Formula; Symmetry; Method; Result
CaRuFeP2; I-4m2; PBEsol+DMFT; electronic specific-heat coefficient γ 5.015 mJ/(mol K²)
silver palladium fluoride (Ag3PdF7); Cm; DFT-r2SCAN; "vibrational entropy at 50 K 58 J/(mol K); vibrational entropy at 100 K 140 J/(mol K); vibrational entropy at 200 K 267 J/(mol K); vibrational entropy at 298 K 360 J/(mol K); vibrational entropy at 600 K 538 J/(mol K); vibrational entropy at 1000 K 675 J/(mol K)"